Simulation summary

When Cr5Re in P2/m is calculated with DFT (LDA) (remark: doubtful: the run may have ended in a false, metastable or unconverged electronic or spin state), the net magnetic moment is 0.00 μB/formula unit.

When Co2Mg3Gd4 in P2/m is calculated with DFT (r2SCAN), the net magnetic moment is 29.06 μB/formula unit.

When Ni16Cd6Ge7 in Fm-3m is calculated with DFT-PBE, the net magnetic moment is 0.00 μB/formula unit.

When CoAgF5 in C2/c is calculated with r²SCAN+U, the net magnetic moment is 0.00 μB/formula unit.

We ran r²SCAN+rVV10 on ReCuAgCl6 in P2_1 and found that its net magnetic moment is 0.00 μB/formula unit.

When AuAgBr2 in Ibam is calculated with vdW-DF-cx, the net magnetic moment is 0.00 μB/formula unit.

We ran hybrid DFT (HSE06) on Cr5O12 in Pbcn and found that its net magnetic moment is 0.00 μB/formula unit.

When V9CrO15F5 in Amm2 is calculated with DFT (r2SCAN) (remark: another spin order may be lower), the net magnetic moment is 15.99 μB/formula unit.

When HgRhCaH in P-6m2 is calculated with DFT (r2SCAN), the net magnetic moment is 0.00 μB/formula unit.

When FeRe4Hf9 in P6_3/mmc is calculated with DFT-PBE, the net magnetic moment is 0.00 μB/formula unit.

When oP10-iron tetraboride is calculated with DFT (r2SCAN) (remark: the magnetic order is undecided), the net magnetic moment is 0.18 μB/formula unit.

When Fe2Rb2O3F2 in C2/m is calculated with PBE+U, the net magnetic moment is 0.00 μB/formula unit.

We ran DFT (r2SCAN) on FeAl (iron monoaluminide) in I4/mmm and found that its net magnetic moment is 2.25 μB/formula unit.

We ran hybrid DFT (HSE06) on Pa4S7O in P-43m (remark: another spin order may be lower) and found that its net magnetic moment is 4.00 μB/formula unit.

When lacunar spinel GaMo4Se8 is calculated with DFT (r2SCAN) (remark: another spin order may be lower), the net magnetic moment is 1.00 μB/formula unit.

We ran DFT (r2SCAN) on NiBiO4 in I4_1md and found that its net magnetic moment is 1.00 μB/formula unit.